According to DFT-r2SCAN, CaAg2SbS4 (space group I-4m2) has an ω$_p$ of 3.33 eV, a root mean square (RMS) electron velocity on the Fermi surface of 5.10 ×10⁵ m/s, a resistivity–mean free path product (ρλ) of 23.4 ×10⁻¹⁶ Ω m², a lowest free-carrier plasma energy of 1.81 eV, a maximum plasma frequency of 3.88 eV and a resistivity scaling figure of merit ρλ for the best axis of 17.7 ×10⁻¹⁶ Ω m².

According to r2SCAN+SOC, a (11$\bar{2}$0) slab of PdSn (space group P6$_3$/mmc) (8.1 Å thick) (remark: doubtful) has an average DOS within approximately ±0.2 eV of the Fermi level of 0.516 states/eV per atom.

At the HSEsol level, a neutral Au vacancy in Co2AuSe4 (space group I41/amd) (28-atom cell) shows an average DOS within approximately ±0.4 eV of the Fermi level of 0.328 states/eV per atom.

At the r2SCAN+rVV10 level, calcite-type GaBO$_3$ shows an E$_{coh}$ of 5.98 eV/atom.

At the DFT-r2SCAN level, K$_2$MgMo$_2$O$_8$·2H$_2$O (space group P$\bar{1}$) shows a r²SCAN energy gap without spin-orbit interaction of 4.81 eV.

At the DFT-PBEsol level, Fe$_5$Co$_2$Pd (space group I$\bar{4}$m2) ((001)-plane biaxial strain: +1.5%, cell clamped out of plane) (remark: doubtful) shows a strain-induced change in total energy of 5.748 meV per atom.

At the DFT-r2SCAN level, a (1 0 0) slab of Li$_2$Sr$_3$ (space group P4$_2$/mnm) (outermost layer a half layer of Sr, subsurface 2 Li) shows an outward shift δz of outer Sr atoms with respect to mid-slab of -0.20 Å.

According to DFT-PBEsol, BaY$_2$Se$_3$ (space group P$\bar{3}$m1) (P$\bar{3}$m1 site ordering) has a cell volume per atom of 26.3 Å³ per atom.

According to DFT-r2SCAN, PdAlCr4S8 (space group I-4m2) has a first-neighbor distance r(Al–S) of 2.30 Å, a first-neighbor distance r(Cr–S) of 2.34 Å and a first-neighbor distance r(Pd–S) of 2.34 Å.

At the DFT (LDA) level, TiCu$_3$Au (space group Cm) shows a bulk modulus B of 185 GPa.

At the DFT-r2SCAN level, NiRu2Pt2 (space group I4/mmm) shows a Ni magnetic moment of 0.95 Bohr magnetons, a Ru magnetic moment of 0.04 Bohr magnetons and a Pt magnetic moment of 0.18 Bohr magnetons.

At the DFT-r2SCAN level, Mg7SiN6 (space group Ibam) (at 600 K) shows a phonon frequency at 50% of cumulative κ$_{lat}$ (grain size 100 nm) of 101 cm⁻¹ and a phonon frequency at 90% of cumulative κ$_{lat}$ (grain size 100 nm) of 327 cm⁻¹.